DFT results

Compound & Symmetry & System & Theory & Remark & Result & expt. \\
\hline
Y$_{2}$Ni$_{2}$Zn intermetallic & Immm & +1.5% shear strain between [100] and [010] & vdW-DF2 & - & near-Fermi-level density of states (DOS, window half-width ≈ 0.2 eV) 0.708 states/eV per atom & - \\
CsSeH & P21/m & - & r2SCAN+rVV10 & - & electron DOS mass m$_{de}$ 0.58 m_0; N$_{c}$ at 300 K 1.1e+19 per cm³; gap to the next-higher conduction band 0.37 eV; hole mass 1.2 m_0; density-of-states mass m$_{d}$* for holes 2.3 m_0; 300 K effective density of valence-band states N$_{V}$ 8.5e+19 per cm³ & - \\
rubidium iron hydride RbFeH$_{4}$ & C2/m & - & r2SCAN shifted to the HSE06 gap & - & n (E ∥ c, λ = 589 nm) 1.21; refractive index at 589 nm for light polarized at 21° to a 1.99; RI at 589 nm (vibration direction 18° from b) 2.03 & - \\
Bi$_{2}$NdO$_{4}$Cl & P4/mmm & (114) slab, outermost layer BiO$_{2}$, subsurface NdCl, from the bulk band edges & hybrid DFT (HSE06) & 4f levels left out & surface electron affinity (EA) 3.87 eV & - \\
CsO$_{8}$ & C2/m & - & DFT (r2SCAN) & - & largest local spin moment inside an integration sphere 0.50 Bohr magnetons & - \\
ScPd$_{3}$Cu$_{2}$ intermetallic & Cmmm & - & DFT (r2SCAN) & - & resistivity–mean free path product along the worst axis 30.5 ×10⁻¹⁶ Ω m² & - \\
MnFe$_{3}$Co$_{4}$ intermetallic & P4/mmm & - & DFT (r2SCAN) & - & EFG V$_{zz}$ (Mn) -0.22 ×10²¹ V/m²; asymmetry parameter of the electric field gradient at Mn 0.00; abs(C$_{Q}$) for Mn 1.77 MHz; highest-frequency Mn NQR line 0.532 MHz; EFG V$_{zz}$ (Co) 0.74 ×10²¹ V/m²; asymmetry parameter of the electric field gradient at Co 0.95 & - \\
BiThTe & P4/nmm & - & r2SCAN+rVV10 & - & DOS(E$_{F}$) 0.48 per eV per atom & - \\
Ba3Pd2S & Pmmn & (001) surface & DFT (r2SCAN) & - & specific surface energy 0.30 J m⁻² & - \\
Pb$_{5}$S$_{2}$I$_{6}$ & C2/m & - & r2SCAN+rVV10 & - & energy above the hull (EAH) 0.0 meV per atom; E$_{coh}$ 3.06 eV per atom; density 6.65 g/cm³; E$_{form}$ (SOC) -0.625 eV per atom & density 6.79 g/cm³ (X-ray density) \\
Ta$_{2}$RhAu intermetallic & I4/mmm & - & DFT (r2SCAN) & - & resistivity–mean free path product along the worst axis 9.15 ×10⁻¹⁶ Ω m² & - \\
strontium calcium lead telluride Sr$_{2}$CaPbTe$_{4}$ & P2/m & - & evGW0@r2SCAN & - & theoretical E$_{g}$ 3.07 eV & - \\
copper sulfide Cu$_{5}$S & C2/m & - & hybrid DFT (HSE06) & doubtful: it relaxed to a cell whose proportions differ from the given one's by over 8% & near-Fermi-level density of states (DOS, window half-width ≈ 0.2 eV) 0.202 states/eV per atom & - \\
scheelite-type hafnium germanate & - & - & DFT (r2SCAN) & - & minimum optical phonon frequency ω$_{min}$ at the Γ point (imaginary modes negative) 143.5 cm⁻¹; ⟨ε$_{∞}$⟩ 4.338; static refractive index n(0) averaged over directions 2.083; n$_{e}$ − n$_{o}$ -0.059 & - \\
Hg2CdSeS2 & Cmc21 & - & r2SCAN+rVV10 & - & relative change in cell parameter a (%) for a relative volume change of 1% 0.35; percent change in lattice parameter b per 1% change in volume 0.35; Δc/c$_{0}$ in percent at a ΔV/V$_{0}$ of 1% 0.30 & - \\
NaBiS2 & C2/c & - & DFT (r2SCAN) & - & compression modulus 26 GPa & - \\
Ba$_{3}$Au$_{4}$Zn$_{2}$ intermetallic & C2/m & - & DFT (r2SCAN) & - & shear elastic modulus 13.9 GPa; Young's modulus E 37.9 GPa; Poisson's ratio 0.36; density 8.75 g/cm³; bulk modulus of elasticity 42.9 GPa; elastic anisotropy (universal index) 0.30 & - \\
Tl$_{2}$Cu$_{3}$Se$_{6}$O$_{18}$ & P$\bar{1}$ & - & DFT (r2SCAN) & - & ratio of bulk modulus to shear modulus 1.71; longitudinal elastic wave velocity (v$_{l}$) 3.09 km/s; shear sound velocity 1.77 km/s; v$_{m}$ 1.97 km/s; Debye temperature (Θ$_{D}$) 240 K; minimum lattice thermal conductivity κ$_{min}$ 0.62 W m-1 K-1 & - \\
Hf$_{3}$Zr$_{3}$PtLi intermetallic & R3 & - & DFT (r2SCAN) & - & mean atomic volume 20.4 Å³/atom & - \\
Hf$_{3}$CSb & Cmcm & - & phonons alone in r2SCAN, at 300 K & - & electron mean free path λ at 300 K (r2SCAN) 5.8 nm & - \\
Ag13In2 & P-1 & - & DFT (r2SCAN) & - & DOS(E$_{F}$) 0.27 per eV per atom & - \\
iron cobalt germanide Fe$_{2}$Co$_{3}$Ge & P$\bar{3}$m1 & - & r2SCAN with spin–orbit coupling & - & net spin magnetization 1.84 T & - \\
AlPSeS2 & C2/m & - & rVV10 & - & theoretical E$_{g}$ 0.38 eV & - \\
FeRhPd intermetallic & I4mm & - & DFT (r2SCAN) & - & per-atom electron population of the occupied Fe(3d) states 6.4; centre of gravity of the occupied Fe 3d states with respect to the Fermi energy -3.60 eV; per-atom electron population of the occupied Rh(4d) states 8.4; centre of gravity of the occupied Rh 4d states with respect to the Fermi energy -2.45 eV; per-atom electron population of the occupied Pd(4d) states 9.3; centre of gravity of the occupied Pd 4d states with respect to the Fermi energy -3.05 eV & - \\